DFT results

## calcium monofluoride (space group P4/nmm)
vdW-DF3-opt2 results
magnetic moment per formula unit: 0.00 μB

## Al1 Mn4 Mo2 Zn1 (space group R-3m)
r2SCAN results
total spin moment: 11.25 μB/formula unit

## MgHf3O (space group Pm-3m)
r²SCAN+rVV10 results
net magnetic moment: 0.00 μB per formula unit

## Bi4 S1 Te5 (space group Cm)
rev-vdW-DF2 results
magnetic moment: 0.00 μB per formula unit